Simulation summary

* PtCd8 in I4/mmm, #139: LDA density of states within about 0.2 eV of the Fermi level 0.360 states/eV per atom
* Co10Ge3O16 in R-3m, #166: HSE06 magnetic moment 0.00 μB per atom
* La4RuPt in C2/c: r²SCAN unscreened plasma energy of free electrons 2.13 eV, least unscreened plasma energy over polarisations 2.07 eV, lowest plasmon 10.86 eV, sunlight absorbed by an opaque piece 47 %, daylight through a 10 nm film 30 %, width of hyperbolic range 0.00 eV
* manganese(IV) oxide (MnO2) in P6_3mc, #186: r2SCAN+U+rVV10 formation energy -1.78 eV per atom; vs expt.: MnO2 (Braunstein): formation enthalpy -520 kJ/mol, or -1.8 eV/atom (298 K)
* V6NiSi in Pm-3: r²SCAN field gradient Vzz (V) 3.12 ×10²¹ V/m², field gradient's asymmetry (V) 0.47, quadrupole coupling size (V) 3.92 MHz, highest NQR line (V) 0.821 MHz, field gradient Vzz (Ni) 0.00 ×10²¹ V/m², field gradient Vzz (Si) 0.00 ×10²¹ V/m²
* TlMn3Br8 in R-3m, #166: r2SCAN+U+rVV10 sizes of spin moments (with spin-orbit coupling, Mn) 4.57 μB, net spin moment (with spin-orbit coupling) 14.49 μB per formula unit
* La2CuZn2 in C2/m: r²SCAN permittivity at 633 nm (ε1) -8.6, permittivity at 633 nm (ε2) 20
* SnGe5C2 in R3m: PBEsol (remark: without LO-TO splitting) highest zone-center phonon 874 cm⁻¹
* WTe2 in R3m: r2SCAN+rVV10 electrons per atom (filled shells, W 5d) 5.2, band centre from the valence band top (filled shells, W 5d) -2.46 eV, electrons per atom (filled shells, Te 5s) 1.8, band centre from the valence band top (filled shells, Te 5s) -11.43 eV, electrons per atom (filled shells, Te 5p) 4.1, band centre from the valence band top (filled shells, Te 5p) -3.27 eV
* ordered W0.75Mo0.25Ta2 in Immm, #71, under 8 GPa: LDA density of states within about 0.4 eV of the Fermi level 0.920 states/eV per atom
* Si(110)–Y3Si5 interface, with segregated S: r2SCAN with HSE06 band edges (remark: this method failed its lab check) electron barrier 0.51 eV, hole barrier 0.61 eV
* Ge2Si2O7 in P2_1, #4: r²SCAN calculated band gap 4.50 eV
* BeO in P42/mnm, Mg on Be's site: r2SCAN with HSE06 band edges transition level above valence band (0/-2) 8.71 eV, transition level below conduction band (0/-2) 0.43 eV
* Ruddlesden-Popper K3Zn2F7, T/K = 300: r²SCAN lattice thermal conductivity 2.0 W/(m K), isotopically pure lattice thermal conductivity 2.0 W/(m K), lattice thermal conductivity in 100 nm grains 1.8 W/(m K), lattice thermal diffusivity 0.78 mm²/s, isochoric heat capacity 2.60 MJ/(m³ K), heat capacity weighted anharmonic linewidth percent of frequency 6.7
* sodium trifluoromanganate (NaMnF3) in Pnma, #62: vdW-DF-cx elastic constant C33 87.1 GPa, elastic constant C44 21.2 GPa, elastic constant C66 26.6 GPa
* BaMo3Te3 in P6_3/m, #176, neutral Ba vacancy, at the Ba-rich extreme: r2SCAN+rVV10 unrelaxed formation energy 2.58 eV, change of net moment 0.0 μB